First-principles data

Compound & Symmetry & System & Theory & Remark & Result \\
\hline
SbS2 & C2/m, no. 12 & V_S defect, crystallographic site 4i, (x, y, z) = (0.49, 0, 0.68) & r2SCAN+rVV10 with HSE06 band edges & further charges may be stable & number of unpaired electrons (q = +1) 1; number of unpaired electrons (q = 0) 0.00; number of unpaired electrons (q = -2) 0.00 \\
AuPaCl6 & P-1, no. 2 & - & r2SCAN+rVV10 & - & principal component of the electric field gradient at the protactinium site 29.9 ×10²¹ V/m²; EFG asymmetry parameter η at the Pa site 0.06 \\
kermesite (Sb2OS2) & P-1 & O vacancy, site 2i at 0.07 0.91 0.07 & HSE06 & further charges may be stable & (0/+2) defect level above the top of the valence band 1.84 eV; (0/+2) defect level below the bottom of the conduction band 0.12 eV \\
SrAlTaO5 & C2/c, no. 15 & (110) face & r2SCAN & - & surface energy γ 1.23 J/m² \\
Y5AgCu2 & I4/mcm, no. 140 & Cu_i^{×} defect, 32-atom host supercell, chemical potentials taken from the elemental phases & PBEsol & - & energy of formation 0.37 eV \\
CoNi4Ir & P-1, no. 2 & - & r2SCAN & - & mean net atomic charge of Co from Bader analysis 0.34 e; mean net atomic charge of Ni from Bader analysis 0.07 e; mean net atomic charge of Ir from Bader analysis -0.61 e \\
Ge4Si7C & R3, no. 146 & - & HSE06 & - & calculated largest spacing between adjacent energy levels near the Fermi level 0.723 eV; calculated gap between the highest occupied and lowest unoccupied levels 0.723 eV \\
YScSn6 & P4/mmm, no. 123 & - & r2SCAN & - & ρ 6.983 g/cm³; mean nearest-neighbour (NN) spacing 3.247 Å; cell length a 4.671 Å; c-axis length 9.222 Å; average distance from the Sn site to its 12 nearest neighbors 3.289 Å \\